Computed values

Formula; Space group; Functional; Result
FrAl(NH2)4; P4/n; r2SCAN+rVV10 shifted to the HSE06 gap; "index of refraction at 589 nm for light polarized perpendicular to the c-axis 1.72; index of refraction for c-polarized light (589 nm) 1.69"
C14H8Cl2N2O; P-1; r2SCAN+rVV10 shifted to the HSE06 gap; "RI at 589 nm (vibration direction 27° from a) 1.55; n (λ = 589 nm, E at 13° to b) 2.05; index of refraction at 589 nm for light polarized 16° from the c-axis 2.22"
Sr3CoON2; P4/mmm; r2SCAN shifted to the HSE06 gap; "index of refraction at 589 nm for light polarized perpendicular to the c-axis 2.36; index of refraction for c-polarized light (589 nm) 2.54"
potassium sodium cobalt bromide (KNaCoBr4); P21/m; r2SCAN+U+rVV10 shifted to the HSE06 gap; "refractive index at 589 nm for light polarized along b 1.76; index of refraction at 589 nm for light polarized 9° from the c-axis 1.76; RI at 589 nm (almost normal to the bc plane) 1.77"
C6H5ClN2O2; P-1; r2SCAN+rVV10 shifted to the HSE06 gap; "n (λ = 589 nm, E at 22° to b) 1.54; index of refraction at 589 nm for light polarized 31° from the c-axis 2.18; RI at 589 nm (vibration direction 34° from a) 2.46"
LiGaPo2; I-42d; r2SCAN+rVV10 shifted to the HSE06 gap; "index of refraction at 589 nm for light polarized perpendicular to the c-axis 3.68; index of refraction for c-polarized light (589 nm) 3.88"
lanthanum fluoride selenide; P-6m2; r2SCAN shifted to the HSE06 gap; "index of refraction at 589 nm for light polarized perpendicular to the c-axis 2.54; index of refraction for c-polarized light (589 nm) 2.62"
C12H12CoN8; P21/c; r2SCAN+rVV10 shifted to the HSE06 gap; "RI at 589 nm (vibration direction 9° from a) 1.71; refractive index at 589 nm for light polarized along b 1.77; refractive index n for 589 nm light polarised almost normal to the a–b plane 2.29"
radium strontium aluminum oxide (RaSrAl4O8); Imm2; r2SCAN shifted to the HSE06 gap; "refractive index at 589 nm for light polarized along a 1.69; refractive index at 589 nm for light polarized along b 1.70; index of refraction for c-polarized light (589 nm) 1.68"
manganoblödite (Na2Mn(SO4)2·4H2O); -; r2SCAN+U shifted to the HSE06 gap; "index of refraction at 589 nm for light polarized 38° from the c-axis 1.53; RI at 589 nm (vibration direction 47° from a) 1.54; refractive index at 589 nm for light polarized along b 1.54"
sodium scandium plutonium sulfide (Na3Sc2PuS6); C2/m; r2SCAN shifted to the HSE06 gap; "refractive index n for 589 nm light polarised almost normal to the a–b plane 2.21; RI at 589 nm (vibration direction 7° from a) 2.50; index of refraction at 589 nm for light polarized almost perpendicular to the ac-plane 2.51"
H2SeBr6; C2/c; r2SCAN+rVV10 shifted to the HSE06 gap; "RI at 589 nm (vibration direction 7° from a) 2.38; refractive index at 589 nm for light polarized along b 2.42; refractive index n for 589 nm light polarised almost normal to the a–b plane 2.68"
ordered NaI0.2Br0.8; I4/mmm; r2SCAN shifted to the HSE06 gap + spin-orbit coupling; "index of refraction at 589 nm for light polarized perpendicular to the c-axis 1.76; index of refraction for c-polarized light (589 nm) 1.75"
cesium thallium manganese chloride (Cs2Tl2MnCl6); C2/m; r2SCAN+U+rVV10 shifted to the HSE06 gap; "RI at 589 nm (vibration direction 47° from a) 1.82; index of refraction at 589 nm for light polarized 25° from the c-axis 1.85; refractive index at 589 nm for light polarized along b 1.85"
RbAgBrCl; Cmcm; r2SCAN+rVV10 shifted to the HSE06 gap; "refractive index at 589 nm for light polarized along a 1.83; refractive index at 589 nm for light polarized along b 1.88; index of refraction for c-polarized light (589 nm) 1.93"
lithium nickel aluminum fluoride (LiNiAlF6); P42nm; r2SCAN+U shifted to the HSE06 gap; "index of refraction at 589 nm for light polarized perpendicular to the c-axis 1.45; index of refraction for c-polarized light (589 nm) 1.47"
rubidium titanium molybdenum nitride (Rb2TiMoN4); I-4; r2SCAN shifted to the HSE06 gap; "index of refraction at 589 nm for light polarized perpendicular to the c-axis 2.91; index of refraction for c-polarized light (589 nm) 2.89"
Sr2Mg2Sb3; C2/m; r2SCAN+rVV10 shifted to the HSE06 gap; "RI at 589 nm (vibration direction 60° from a) 3.52; refractive index at 589 nm for light polarized along b 3.44; index of refraction at 589 nm for light polarized 24° from the c-axis 3.49"
GdSeI; Pmmn; r2SCAN+rVV10 shifted to the HSE06 gap; "refractive index at 589 nm for light polarized along a 2.46; refractive index at 589 nm for light polarized along b 2.48; index of refraction for c-polarized light (589 nm) 2.33"
Rb4PtO2; R-3m; r2SCAN+rVV10 shifted to the HSE06 gap; "index of refraction at 589 nm for light polarized perpendicular to the c-axis 2.19; index of refraction for c-polarized light (589 nm) 2.30"
C7H8Cl3N; P21/c; r2SCAN+rVV10 shifted to the HSE06 gap; "index of refraction at 589 nm for light polarized 33° from the c-axis 1.73; refractive index at 589 nm for light polarized along b 1.86; RI at 589 nm (vibration direction 41° from a) 1.90"
thallium barium chromium fluoride (TlBa2Cr2F11); I4/mmm; r2SCAN+U shifted to the HSE06 gap; "index of refraction at 589 nm for light polarized perpendicular to the c-axis 1.57; index of refraction for c-polarized light (589 nm) 1.56"
tantalum cobalt indium antimonide (Ta2Co2InSb); I-42d; r2SCAN shifted to the HSE06 gap; "index of refraction at 589 nm for light polarized perpendicular to the c-axis 6.02; index of refraction for c-polarized light (589 nm) 6.07"
indium(III) selenide; Cc; r2SCAN+rVV10 shifted to the HSE06 gap; "index of refraction at 589 nm for light polarized 6° from the c-axis 2.89; refractive index at 589 nm for light polarized along b 2.94; RI at 589 nm (almost normal to the bc plane) 3.04"